[PET-OMat-S (machine-learned potential)] Zr2HfCN2 in #5: unit cell volume = 295.1 Å³, number of formula units Z = 4
[LDA] AgNiCu2 in #216: unit cell volume = 192.9 Å³, number of formula units Z = 4
[HSE06] layered perovskite Nb2Sr2O7 in #36: unit cell volume = 610.3 Å³, number of atoms in the cell = 44
[r2SCAN] Co3Fe2Sb in #164: unit cell volume = 77.10 Å³, number of formula units Z = 1, volume per atom = 12.85 Å³
[PBE] ZrSiO in P4/nmm: unit cell volume = 80.40 Å³, number of formula units Z = 2
[r2SCAN+rVV10] C8H9BrO2 in #62: unit cell volume = 780.0 Å³, number of atoms in the cell = 80
[GFN1-xTB (tight binding)] Ti5HfC3N3 in #99: unit cell volume = 118.1 Å³, number of atoms in the cell = 12
[PET-OMat-S (machine-learned potential)] Ba4CaTe5 in I4/mmm: unit cell volume = 849.2 Å³, number of formula units Z = 2